Crystal; Space group; System; Functional; Result
Al3MnHf2; R-3m; -; r²SCAN; "spin polarization of the current (negative for minority spin) 0.00 %; ω_p,min over all directions 1.89 eV; maximum plasma frequency over all directions 2.80 eV; ρλ product 23.6 10⁻¹⁶ Ω m²; (ρλ)_min (best transport axis) 16.2 10⁻¹⁶ Ω m²; resistivity × electron MFP, worst axis 30.6 10⁻¹⁶ Ω m²"
Cr6FeMn5N12; P4mm; -; r²SCAN; formation enthalpy -0.67 eV/atom
Sn2TiO4(110); P42/mbc; Sn termination above O; r²SCAN; γ_surf 0.29 J m⁻²
Ni2PdCo5; R3m; -; PBEsol+DMFT; "highest long-lived on-site d-electron moment in the paramagnetic (PM) phase 1.011 Bohr magnetons; largest instantaneous d-shell magnetic moment 1.691 Bohr magnetons; quasi-particle mass in units of the bare band mass 2.328"
caoxite (CaC2O4·3H2O); -; -; r2SCAN+rVV10; "K/G 2.25; longitudinal speed of sound 4.98 km/s; shear-wave speed c_s 2.63 km/s; mean sound velocity v_m 2.94 km/s; Debye temp. 411 K; κ_L,min 1.3 W/(m K)"
TiS0.515Te1.485; P-3m1; random solid solution; r2SCAN+rVV10; formation enthalpy -1.00 eV/atom
Na2PdS8O26; P21/c; -; r²SCAN; r2SCAN gap without SOC 2.19 eV
InYAgNaI6; R3; under biaxial strain of +2% in the (0001) plane, other dimensions fixed; HSE06; frequency of the lowest Γ-point optical mode (negative values denote imaginary frequencies) 16.45 cm^-1
Al2Pd2Ca; I4/mmm; -; r²SCAN; "PDOS(E_F) of calcium 3d orbitals per eV per atom of Ca 0.41; PDOS(E_F) of palladium 4d orbitals per eV per atom of Pd 0.24; PDOS(E_F) of aluminum 3p orbitals per eV per atom of Al 0.57"
GaLaGe2; P4/mmm; -; r²SCAN; calculated electronic band gap 0.00 eV
BiSrO3; C2/c; -; HSE06+SOC; electrical conductivity per relaxation time σ/τ of the undoped material at 900 K 0.0052 ×10¹⁸ per Ω m s
Mg2Y on Si(001); -; -; r²SCAN; energy per unit interface area -0.55 J m⁻²